First-principles data

orthorhombic Cr2ZrO8 (Pmn21) by r²SCAN → modulus of rigidity (G) 15.7 GPa, modulus of elasticity in tension 39.7 GPa, transverse contraction ratio 0.27, mass density 2.81 g/cm3, bulk modulus of elasticity 19.6 GPa, Ranganathan–Ostoja-Starzewski anisotropy index 9.3
rhombohedral NaLi2Au3C6 (R32) by r²SCAN → me* 0.28 m_e
monoclinic TaAu5 (C2/m) by r²SCAN → absorption cross section per particle volume (C_abs/V) for a small sphere immersed in water, 400 to 700 nm 17 μm²/μm³, absorption cross section per particle volume (C_abs/V) for a small sphere immersed in water, 700 to 1350 nm 4.5 μm²/μm³
NaNiTiS4 (Cm), at 2.5 GPa by r2SCAN-L → near-Fermi-level density of states (DOS, window half-width ≈ 0.2 eV) 0.505 states/eV per atom